DFT results

CuMoF6 [R-3] by AM05 (remark: another spin order may be lower) -> net magnetic moment 1.00 μB per formula unit
BaCu$_2$Zn$_3$ [No. 63] by r2SCAN+rVV10 -> net magnetic moment 0.00 μB per formula unit
CaGa$_2$Te$_4$ [No. 97] by DFT-r2SCAN -> total magnetic moment 0.00 μB per formula unit
SrGa2As2 [P2/m] by DFT-r2SCAN -> magnetic moment 0.00 μB per formula unit
Au$_2$CdSn$_7$ [No. 160] by DFT-r2SCAN -> net magnetic moment 0.00 μB per formula unit
Fe$_5$Pt$_4$Pd [No. 10] by HSE12s (remark: another spin order may be lower) -> total magnetization per formula unit 18.51 μB
NiPt$_2$ [No. 62] by DFT-r2SCAN -> net magnetic moment 1.63 μB/formula unit
TlAgSe [No. 189] by DFT-PBE -> total spin moment 0.00 μB per formula unit
CeAg₂In [#131] by PBEsol+SOC (remark: another spin order may be lower) -> total magnetic moment 1.06 μB per formula unit
CdSnCu2O4 [Pmm2] by DFT-HSE06 (remark: doubtful) -> total spin moment 0.00 μB per formula unit
Pt$_2$SiS$_6$ [No. 58] by r2SCAN+rVV10 -> magnetic moment 0.00 μB per formula unit
Cr2TiTe4 [C2/m] by DFT-r2SCAN -> total magnetic moment 8.00 μB per formula unit